Calculated properties

Mo3ReS5Se3 in P3m1 was studied in GGA-PBE (remark: another spin order may be lower), where its net magnetic moment equals 0.56 μB per formula unit.

Mo4AlS8 in I-4m2 was studied in r²SCAN (remark: another spin order may be lower), where its net magnetic moment per formula unit equals 1.00 μB.